Simulation summary

monoclinic C$_{4}$H$_{6}$O$_{6}$ [P2$_{1}$, No. 4] by DFT-HSE06 => calculated least direct gap 6.12 eV, calculated band gap with spin-orbit coupling 6.11 eV
tetragonal Ba$_{2}$Cu$_{2}$CmNbO$_{8}$ [P4/mmm, No. 123] by r²SCAN+U => calculated least direct gap 0.75 eV, calculated band gap with spin-orbit coupling 0.28 eV
trigonal K$_{3}$Nb$_{3}$O$_{6}$(BO$_{3}$)$_{2}$ [P31m, No. 157] by DFT-r2SCAN => calculated least direct gap 2.94 eV
orthorhombic lithium silver oxide (LiAg$_{3}$O$_{2}$) [Ibam, No. 72] by GW (G₀W₀@r²SCAN) => calculated least direct gap 1.82 eV, quasiparticle weight at valence top 0.73, quasiparticle weight at conduction bottom 0.75, calculated band gap with spin-orbit coupling 1.81 eV, calculated least direct gap with spin-orbit coupling 1.81 eV
monoclinic aluminum titanium oxide (Al$_{2}$TiO$_{5}$) [P2/m, No. 10] by DFT-HSE06 => calculated least direct gap 4.14 eV
tetragonal lutetium scandium aluminum oxide (Lu$_{2}$ScAl$_{5}$O$_{12}$) [I4$_{1}$/acd, No. 142] by DFT-r2SCAN => calculated least direct gap 4.58 eV
monoclinic erbium silver tungsten oxide (ErAgW$_{2}$O$_{8}$) [C2/m, No. 12] by DFT-HSE06 (remark: 4f levels left out) => calculated least direct gap 4.52 eV, calculated band gap with spin-orbit coupling 4.38 eV, calculated least direct gap with spin-orbit coupling 4.40 eV
half-Heusler ZrCoBi by DFT-r2SCAN => calculated least direct gap 1.88 eV
rhombohedral Pr$_{3}$HfAs$_{2}$F$_{7}$ [R3m, No. 160] by DFT-HSE06 (remark: 4f levels left out) => calculated least direct gap 1.37 eV
monoclinic Bi$_{4}$O$_{3}$(BO$_{3}$)$_{2}$ [P2$_{1}$/c, No. 14] by r²SCAN, corrected for spin-orbit coupling => calculated least direct gap 2.82 eV; vs expt.: band gap 3.02 eV
monoclinic francium potassium phosphide (Fr$_{4}$KP$_{4}$) [Cm, No. 8] by DFT-HSE06 => calculated least direct gap 0.77 eV
tetragonal PdSb$_{2}$O$_{4}$ [P4/ncc, No. 130] by DFT-HSE06 => calculated least direct gap 1.45 eV, calculated band gap with spin-orbit coupling 1.16 eV, calculated least direct gap with spin-orbit coupling 1.47 eV
monoclinic rubidium cadmium manganese bromide (RbCdMnBr$_{5}$) [C2/c, No. 15] by DFT-HSE06 => calculated least direct gap 3.79 eV
triclinic C$_{7}$H$_{9}$CuNO$_{7}$P$_{2}$ [P$\bar{1}$, No. 2] by DFT-HSE06 => calculated least direct gap 3.58 eV
monoclinic strontium palladium oxide (SrPdO$_{3}$) [C2/c, No. 15] by DFT-HSE06 => calculated least direct gap 1.97 eV, calculated band gap with spin-orbit coupling 1.95 eV
monoclinic potassium copper indium chloride (KCuInCl$_{5}$) [C2/c, No. 15] by r²SCAN+rVV10 => calculated least direct gap 1.21 eV